Computed values

Co4Fe3Hf (Im-3m), double counting: fixed, bands: pbesol, kelvin: 600 by PBEsol+DMFT at 600 K with a fixed double counting → magnetic ions' share of the states at the poorer edge of the gap by DMFT, taken as 0 if there is no gap or a wide band sets it 0.00 %, mean lasting moment of the Fe atoms by DMFT 2.47 μB